Li4TmY3Te8 [R-3m] by r2SCAN+rVV10 shifted to the HSE06 gap -> RI at 589 nm (polarization ⊥ c) 3.19, RI at 589 nm (along c) 2.95
Ga6Al2AsSb7 [P3m1], neutral As-on-Al antisite (site 1 of 2), 48-atom cell, from the pure elements by r2SCAN+D3(BJ)-ATM (remark: doubtful: it includes the strain energy of another functional's geometry) -> defect formation energy 1.67 eV
Li2Cu2IrO6 [C2/m] by r2SCAN shifted to the HSE06 gap -> calculated onset–gap separation (E_onset − E_gap) 0.16 eV, absorption threshold for vertical transitions at α = 10 μm⁻¹ 1.82 eV, direct absorption coefficient at 589 nm 56 per μm, theoretical maximum power conversion efficiency of a 0.5 μm thick solar cell from direct absorption 24.3 %
Zr3O3N2 [Cm] by DFT (r2SCAN) -> modulus of elasticity in shear 74.6 GPa, Young's modulus E 198 GPa, lateral contraction ratio ν 0.32, mass density 5.08 g/cc, B 188 GPa, universal anisotropy 1.1